Simulation summary

tetragonal Ca₃Ag₂In [P4/mmm]; r2SCAN; hyperbolic spectral bandwidth Δ(ħω): 0.00 eV; mean imaginary part of the interband dielectric function from 800 to 2500 nm: 22
hexagonal CaMg₁₅ [P6̄m2]; r2SCAN; hyperbolic spectral bandwidth Δ(ħω): 0.00 eV; mean imaginary part of the interband dielectric function from 800 to 2500 nm: 71
monoclinic MgRh₂Zn₃ [P2₁/m]; r2SCAN; hyperbolic spectral bandwidth Δ(ħω): 0.00 eV; mean imaginary part of the interband dielectric function from 800 to 2500 nm: 30
tetragonal Sr₂Rh₄PdSn₃ [P4̄m2]; r2SCAN; hyperbolic spectral bandwidth Δ(ħω): 0.00 eV; mean imaginary part of the interband dielectric function from 800 to 2500 nm: 40
tetragonal La₁₂YAl₃ [P4/mmm]; r2SCAN; hyperbolic spectral bandwidth Δ(ħω): 0.00 eV; mean imaginary part of the interband dielectric function from 800 to 2500 nm: 54
V2MnCo9 [P4/mmm]; r2SCAN; hyperbolic spectral bandwidth Δ(ħω): 0.00 eV; mean imaginary part of the interband dielectric function from 800 to 2500 nm: 58
orthorhombic LaY₃Pt₂ [Pmc2₁]; r2SCAN; hyperbolic spectral bandwidth Δ(ħω): 0.00 eV; mean imaginary part of the interband dielectric function from 800 to 2500 nm: 32
tetragonal La₂Rh₄AuSn₃ [P4̄m2]; r2SCAN; hyperbolic spectral bandwidth Δ(ħω): 0.00 eV; mean imaginary part of the interband dielectric function from 800 to 2500 nm: 37
orthorhombic Ba₃Ga₂SnSi [Imm2]; r2SCAN; hyperbolic spectral bandwidth Δ(ħω): 0.21 eV; mean imaginary part of the interband dielectric function from 800 to 2500 nm: 11
orthorhombic BiIn₂S₄ [Imma]; r2SCAN+rVV10; hyperbolic spectral bandwidth Δ(ħω): 0.03 eV; mean imaginary part of the interband dielectric function from 800 to 2500 nm: 2.1
BaSrPd2P2 [P-3m1]; r2SCAN; hyperbolic spectral bandwidth Δ(ħω): 0.76 eV; mean imaginary part of the interband dielectric function from 800 to 2500 nm: 10
orthorhombic BaPdGe₃ [Cmcm]; r2SCAN; hyperbolic spectral bandwidth Δ(ħω): 0.00 eV; mean imaginary part of the interband dielectric function from 800 to 2500 nm: 34
orthorhombic FeCo₇ [Fmmm]; r2SCAN; hyperbolic spectral bandwidth Δ(ħω): 0.00 eV; mean imaginary part of the interband dielectric function from 800 to 2500 nm: 30
orthorhombic PdPt₂P [Cmcm]; r2SCAN; hyperbolic spectral bandwidth Δ(ħω): 0.00 eV; mean imaginary part of the interband dielectric function from 800 to 2500 nm: 27
hexagonal Ba₂Cu₇Al₁₂ [P6̄]; r2SCAN; hyperbolic spectral bandwidth Δ(ħω): 0.00 eV; mean imaginary part of the interband dielectric function from 800 to 2500 nm: 61
orthorhombic Nb₁₂In₃Al [Pmmm]; r2SCAN; hyperbolic spectral bandwidth Δ(ħω): 0.00 eV; mean imaginary part of the interband dielectric function from 800 to 2500 nm: 45
NiAl2Si [P-3m1]; r2SCAN; hyperbolic spectral bandwidth Δ(ħω): 0.00 eV; mean imaginary part of the interband dielectric function from 800 to 2500 nm: 19
rhombohedral HgTaS₂ [R3̄m]; r2SCAN+rVV10; hyperbolic spectral bandwidth Δ(ħω): 0.03 eV; mean imaginary part of the interband dielectric function from 800 to 2500 nm: 8.1
Ba3Ca2Mg7 [R-3m]; r2SCAN; hyperbolic spectral bandwidth Δ(ħω): 0.00 eV; mean imaginary part of the interband dielectric function from 800 to 2500 nm: 37
tetragonal CaAl₆ [P4/nbm]; r2SCAN; hyperbolic spectral bandwidth Δ(ħω): 0.00 eV; mean imaginary part of the interband dielectric function from 800 to 2500 nm: 48
tetragonal VCr₅Ge₂ [P4̄m2]; r2SCAN; hyperbolic spectral bandwidth Δ(ħω): 0.00 eV; mean imaginary part of the interband dielectric function from 800 to 2500 nm: 39
AgGa9Al2 [C2/m]; r2SCAN; hyperbolic spectral bandwidth Δ(ħω): 0.00 eV; mean imaginary part of the interband dielectric function from 800 to 2500 nm: 64
orthorhombic Y₂PdCu₃ [Fmmm]; r2SCAN; hyperbolic spectral bandwidth Δ(ħω): 0.00 eV; mean imaginary part of the interband dielectric function from 800 to 2500 nm: 38
orthorhombic MgZn₄ [Cmcm]; r2SCAN; hyperbolic spectral bandwidth Δ(ħω): 0.00 eV; mean imaginary part of the interband dielectric function from 800 to 2500 nm: 91